P-3m1 SrZn2P2(10-11) on Fd-3m Ge(100), fit 2
functional: r2SCAN+rVV10 with HSE06 band edges
VBO (SrZn2P2 relative to Ge): -0.283 eV
CBO (SrZn2P2 relative to Ge): 0.491 eV

Fm-3m CeO2(111) on I4/mmm Bi2O2Se(101)
functional: r2SCAN+rVV10 with HSE06 band edges
VBO (CeO2 relative to Bi2O2Se): -2.40 eV

cubic SiGe (110) grown on tetragonal zinc germanium phosphide (110)
functional: r2SCAN+rVV10 with HSE06 band edges
VBO (SiGe relative to ZnGeP2): 0.75 eV
CBO (SiGe relative to ZnGeP2): -0.11 eV

I4/mmm Ba2SnO4(001) on Pm-3m BaZrO3(100)
functional: r2SCAN+rVV10 with HSE06 band edges
VBO (Ba2SnO4 relative to BaZrO3): -0.0341 eV
CBO (Ba2SnO4 relative to BaZrO3): -0.292 eV

I-42d AgAlS2(101) on I-42d AgGaS2(101)
functional: r2SCAN+rVV10 with dielectric-dependent hybrid r2SCAN band edges
remark: not checked against measurements
VBO (AgAlS2 relative to AgGaS2): -0.41 eV
CBO (AgAlS2 relative to AgGaS2): 0.75 eV

cubic magnesium oxide (100) grown on cubic MgRh2O4 (110), fit 2
functional: r2SCAN+rVV10 with HSE06 band edges
VBO (MgO relative to MgRh2O4): -0.780 eV
CBO (MgO relative to MgRh2O4): 2.80 eV

R-3m SrNiF6(11-20) on Pnma SnSe(100)
functional: r2SCAN+rVV10 with HSE06 band edges
VBO (SrNiF6 relative to SnSe): -3.30 eV
CBO (SrNiF6 relative to SnSe): -0.446 eV

orthorhombic barium magnesium fluoride (010) grown on orthorhombic strontium stannate (001)
functional: r2SCAN+rVV10 with HSE06 band edges
VBO (BaMgF4 relative to SrSnO3): -2.53 eV
CBO (BaMgF4 relative to SrSnO3): 3.36 eV

P-4m2 InGaAs2(001) [zincblende (100)] on I-42m Cu2ZnSiTe4(001)
functional: r2SCAN+rVV10 with HSE06 band edges
VBO (InGaAs2 relative to Cu2ZnSiTe4): 0.61 eV
CBO (InGaAs2 relative to Cu2ZnSiTe4): 0.29 eV

Pnma YAlO3(110) on P212121 GeF2(101)
functional: r2SCAN+rVV10 with HSE06 band edges
VBO (YAlO3 relative to GeF2): -0.94 eV
CBO (YAlO3 relative to GeF2): 1.27 eV

tetragonal magnesium fluoride (110) grown on hexagonal Ba4Ta2O9 (10-12)
functional: r2SCAN+rVV10 with HSE06 band edges
VBO (MgF2 relative to Ba4Ta2O9): -4.45 eV
CBO (MgF2 relative to Ba4Ta2O9): -0.42 eV

P-421m AgYTe2(100) on Pnma LaYO3(100)
functional: r2SCAN+rVV10 with HSE06 band edges
VBO (AgYTe2 relative to LaYO3): 2.17 eV
CBO (AgYTe2 relative to LaYO3): -2.75 eV

cubic sodium iodide (110) grown on cubic boron phosphide (110), fit 2
functional: r2SCAN+rVV10 with HSE06 band edges
VBO (NaI relative to BP): -1.58 eV
CBO (NaI relative to BP): 0.941 eV

cubic indium antimonide (110) grown on cubic beryllium selenide (110)
functional: r2SCAN+rVV10 with HSE06 band edges
VBO (InSb relative to BeSe): 1.78 eV
CBO (InSb relative to BeSe): -1.47 eV

tetragonal silver indium selenide (110) grown on cubic rubidium hydride (110)
functional: r2SCAN+rVV10 with HSE06 band edges
VBO (AgInSe2 relative to RbH): 1.29 eV
CBO (AgInSe2 relative to RbH): -1.73 eV

monoclinic lead sesquioxide (10-1) grown on rhombohedral copper aluminum oxide (01-12)
functional: r2SCAN+rVV10 with HSE06 band edges
VBO (Pb2O3 relative to CuAlO2): -0.71 eV
CBO (Pb2O3 relative to CuAlO2): -2.22 eV